DFT results

formula; symmetry; functional; mass per unit volume [g/cm3]; cohesive energy Ec [eV atom⁻¹]; density of states at the Fermi level [per eV per atom]; lab value
Pd₃Te₂; Cmcm; r2SCAN; 9.62; 3.70; 0.53; density = 9.87 g/cm³ (Rh3Te2 type, X-ray density, X-ray diffraction)